PBEsol gives rhombohedral GaAlNAs (R3m) a unit cell volume (hexagonal axes) of 198.1 Å³ and a number of formula units Z of 3. HSE06 gives orthorhombic AgAuSe (Imma) a unit cell volume (12 atoms) of 706.7 Å³. r²SCAN predicts that monoclinic AuBS₂ (P2₁) has a unit cell volume (8 atoms) of 145.1 Å³. r²SCAN gives rhombohedral Ba₃Si₄Se (R3c) a unit cell volume (hexagonal axes) of 1534 Å³, a number of formula units Z of 6 and a volume per atom of 31.96 Å³. MACE-MPA-0 (machine-learned potential) predicts that NbCu2Al (P4mm) has a unit cell volume of 56.30 Å³ and a number of atoms in the cell of 4. r2SCAN+rVV10 gives tetragonal Hf₃TiCN₂ (I4mm) a unit cell volume of 180.5 Å³ and a number of formula units Z of 2. PET-MAD-S 1.6 (machine-learned potential) gives tetragonal Tl₂ZnGeS₄ (I-42m) a unit cell volume (Z = 2) of 381.9 Å³. PBEsol gives monoclinic Sc₂Pd₃PtZn₃ (Cm) a unit cell volume (18 atoms) of 273.8 Å³ and a volume per atom of 15.21 Å³. r2SCAN+U gives Cu2MgO4 (P2/m) a unit cell volume of 86.80 Å³ and a number of atoms in the cell of 7. vdW-DF3-opt2 gives cubic Laves phase GdFe₂ a unit cell volume of 373.7 Å³, a number of formula units Z of 8 and a volume per atom of 15.57 Å³. GAM gives tetragonal ordered CuGa₀.₅In₁.₅ (P-4m2) a unit cell volume of 131.6 Å³, a number of atoms in the cell of 6 and a volume per atom of 21.93 Å³. rev-vdW-DF2 predicts that hexagonal Mn₂AsP₂ (P6₃/mmc) has a unit cell volume (10 atoms) of 129.1 Å³. PBE predicts that CdSnO3 (R32) has a unit cell volume (hexagonal axes) of 399.9 Å³ and a number of formula units Z of 6. optB88-vdW predicts that monoclinic TaMo₃S₅Se₃ (Pm) has a unit cell volume (12 atoms) of 239.8 Å³. GFN1-xTB (tight binding) predicts that triclinic Ga₄Al₂AsP₅ (P1) has a unit cell volume (Z = 1) of 266.5 Å³. PET-MAD-S 1.6 (machine-learned potential) gives Rb4SSe (P4/mmm) a unit cell volume (6 atoms) of 246.0 Å³ and a volume per atom of 41.00 Å³.